Calculated properties

Bi3SbS6 [P21/m]; r2SCAN+rVV10; bulk-to-shear modulus ratio: 2.91; longitudinal sound velocity: 2.86 km/s; transverse sound velocity: 1.39 km/s; mean acoustic wave velocity: 1.56 km/s; Debye temperature θ_D: 157 K; amorphous limit of the lattice thermal conductivity: 0.36 W/(m·K)
Ca3InP3 [Pnma, orthorhombic]; DFT (r2SCAN); elastic shear modulus: 33.2 GPa; Young modulus: 82.1 GPa; ν: 0.24; calculated density: 3.22 g/cc; bulk modulus B: 50.9 GPa; A_U: 0.23 [measured: density = 3.25 g/cm³ (orthorhombic, X-ray density)]
ZnIn2GeN4 [I-42m, tetragonal]; r2SCAN + SOC (remark: The undoped crystal's own electrons and holes change the coefficient by 10 μV/K or more up to 10¹⁹ per cm³ at 900 K, and the second set's often at heavier doping and lower temperature too. Those values hang on the gap, and on giving electrons and holes the same relaxation time. r2SCAN usually makes a gap too narrow. HSE06 gives these bands a gap of 1.54 eV); 600 K intrinsic carrier concentration: 1.6e+16 cm⁻³; 900 K intrinsic carrier concentration: 4.2e+17 cm⁻³
Yb2CdSb2 [Cmc21, orthorhombic]; r2SCAN + SOC (remark: The undoped crystal's own electrons and holes change the coefficient by 10 μV/K or more up to 10²¹ per cm³ at 300 K, up to 10²¹ at 600 K and up to 10²¹ at 900 K, and the second set's often at heavier doping and lower temperature too. Those values, of which some even have their sign reversed, hang on the overlap, and on giving electrons and holes the same relaxation time. r2SCAN can close a real gap. HSE06 gives these bands no gap; The holes are so heavy that they may hop rather than move in bands, which the calculation assumes); intrinsic c-axis thermopower at room temperature: -59 μV K⁻¹; intrinsic c-axis thermopower at 600 K: -98 μV K⁻¹; intrinsic c-axis thermopower at 900 K: -104 μV K⁻¹
Rb2OsF2Cl4 [C2/m, monoclinic], neutral native rubidium interstitial, vs. pure elements, 36 atoms/cell; r2SCAN+D3(BJ)-ATM (remark: doubtful: it includes the strain energy of another functional's geometry); formation energy: -1.02 eV
CaIn2F8 [C2/m, monoclinic], interstitial hydrogen atom; DD-RSH-CAM; trap level E_t − E_v (1−/1+): 8.95 eV; trap depth E_c − E_t (1−/1+): 2.13 eV
Cu(111) on Sr-ended SrHfO3(010) (orthorhombic perovskite structure); r2SCAN+rVV10 with HSE06 band edges; Schottky barrier height for electrons: 2.53 eV
a-O-Hf-Si (16.7 at.% Hf and 16.7 at.% Si, balance O), yttrium incorporated on the hafnium site, mean value for the sites sampled; DFT (r2SCAN) (remark: the same calculation in HSE06 failed its lab check; a learned potential made the glass); trap level E_t − E_v (1−/0): 0.54 eV
SrCl2(110) (Fm-3m)/BaSnO3(100) (Pm-3m), fit 3; r2SCAN+rVV10; W_sep: 1.16 J m-2; smallest cross-interface atomic separation: 2.47 Å; interface dipole: 0.335 eV
C16H18FN [C2, monoclinic]; hybrid DFT (HSE06); theoretical smallest direct gap: 3.50 eV; theoretical E_gap with SO coupling: 3.47 eV
Nb4W3Rh [Pmmm, orthorhombic]; DFT (r2SCAN); mean atomic volume: 16.6 A^3/atom
La6SnSb5 [C2/m, monoclinic]; r2SCAN+rVV10; minimum lanthanum–antimony bond distance d_min: 3.25 Å; minimum lanthanum–tin bond distance d_min: 3.28 Å
CmAsO4 [I41/a, tetragonal]; DFT (r2SCAN); occupation number n_6d per Cm atom: 1.1; center of gravity of occupied Cm 6d states relative to the valence band edge E_v: -3.47 eV; occupation number n_5f per Cm atom: 7.1; center of gravity of occupied Cm 5f states relative to the valence band edge E_v: -0.52 eV; As 4s orbital occupancy per atom: 0.6; barycentre of the filled part of the As 4s band referenced to the valence band edge E_v: -8.63 eV
Mg3ZnO4 [Pm-3m, cubic], under 10 GPa pressure; rigid-ion Morse (force field); mean atomic volume: 8.9 A^3/atom
MgMnF4 [Cmmm]; r2SCAN+U, Reuss's bound at 300 K; B_Reuss at room temperature at the r2SCAN+U level: 95.3 GPa
C6H14S5 [C2], at 3 GPa; HSE06+BSE; binding energy of the lowest zero-momentum exciton: 1.425 eV; optical gap (lowest bright exciton): 4.321 eV; refractive index at 589 nm including excitonic effects: 1.975
Cd3BeTe4 [P-43m], Cd on Te's site, in the growth that favours it most; r2SCAN+rVV10 with HSE06 band edges; formation energy at the VBM for charge state +2: 0.57 eV; formation energy at the VBM for charge state +1: 1.36 eV; formation energy at the VBM for charge state 0: 2.19 eV; formation energy at the VBM for charge state -1: 3.83 eV; formation energy at the VBM for charge state -2: 5.80 eV; formation energy at the VBM for charge state -3: 8.83 eV
Rb3LaF7 [Cm, monoclinic]; hybrid DFT (HSE06); theoretical band gap in one spin channel: 8.30 eV
LaH2(110) (Fm-3m)/MgO(100) (Fm-3m), fit 2; r2SCAN+rVV10; smallest cross-interface atomic separation: 2.16 Å; interface dipole: 0.0529 eV
KAuBr3 [C2/m], (100) surface, 10.8 Å film; HISS (remark: doubtful: it includes the strain energy of another functional's geometry); specific surface energy: 0.12 J m-2
ThO2(110) (Fm-3m)/BaSrTi2O6(100) (I4mm) [perovskite (110)] heterointerface; r2SCAN+rVV10 with HSE06 band edges; valence-band edge of ThO2 above that of BaSrTi2O6: -0.04 eV; conduction-band edge of ThO2 above that of BaSrTi2O6: 2.68 eV
β-Ca3N2, (01-12) surface plane, Ca termination above N, from the bulk band edges; DFT (r2SCAN); surface electron affinity: 1.86 eV
BaMnNi3ZnInGeAs [P4/nmm, tetragonal]; DFT (r2SCAN); calculated density: 7.10 g/cc; decomposition energy (negative if stable): 77 meV/atom; E_coh: 3.77 eV per atom; N(E_F): 0.41 per eV per atom
C12H8Br2N2O2Ru [Pc, monoclinic]; r2SCAN+rVV10; electric field gradient V_zz at Ru: 12.4 ×10²¹ V/m²; EFG asymmetry (Ru): 0.15; Ru NQCC (absolute value): 138 MHz; highest zero-field quadrupole resonance frequency of the Ru nuclei: 41.2 MHz